First-principles data

r2SCAN meta-GGA gives Ca2CuSi2 (Cmcm) a unit cell volume of 434.6 Å³, a number of atoms in the cell of 20 and a volume per atom of 21.73 Å³. SevenNet-0 (machine-learned potential) predicts that Ti3MoRh2 (P4/mmm) has a volume of the unit cell (Z = 1) of 92.24 Å³. DFT (PBE) predicts that K2ReF4Cl2 (P4/mmm) has a cell volume V (Z = 1) of 201.6 Å³ and a volume per atom of 22.40 Å³. PET-MAD-S 1.6 (machine-learned potential) gives Na4AgF4Br (Cm) a unit cell volume of 318.6 Å³ and a number of atoms in the cell of 20. DFT (PBEsol) gives Al4ZrGeS10 (Amm2) a unit-cell volume of 656.1 Å³ and a number of formula units Z of 2. LAK gives cubic Laves phase LaAl2 (Fd-3m) a conventional cell volume of 551.1 Å³ and a number of formula units Z of 8. DFT (PBE) predicts that tetragonal CsNi2P2 (I4/mmm) has a conventional cell volume (Z = 2) of 214.1 Å³. r2SCAN meta-GGA gives orthorhombic IrF7 (Aea2) a unit cell volume (32 atoms) of 472.6 Å³ and a volume per atom of 14.77 Å³. r2SCAN meta-GGA predicts that monoclinic Nd2Ti3O9 (C2/m) has a cell volume of 689.9 Å³ and a number of formula units Z of 4. r2SCAN+rVV10 predicts that YZrIrO6 (Pca21) has a unit cell volume of 426.6 Å³ and a number of atoms in the cell of 36. r2SCAN meta-GGA gives trigonal ordered Sn0.125Si0.375Ge0.5 (P3m1) a unit cell volume (8 atoms) of 184.6 Å³. r2SCAN+rVV10 predicts that monoclinic Mo2STe2Se (Pm) has a volume of the unit cell of 138.2 Å³ and a number of formula units Z of 1.